Calculations on MgMnTeO6 [P312] (at 300 K) with r2SCAN+U yield a lattice heat conductivity of 13 W m⁻¹ K⁻¹, a phonon thermal conductivity of the isotopically pure crystal of 14 W m⁻¹ K⁻¹, a lattice thermal conductivity including grain-boundary scattering (100 nm grains) of 8.3 W m⁻¹ K⁻¹, a lattice component of thermal diffusivity of 5.0 mm²/s, an isochoric volumetric heat capacity of 2.70 MJ/(m³ K) and a Cv-weighted anharmonic phonon linewidth as % of frequency of 0.99.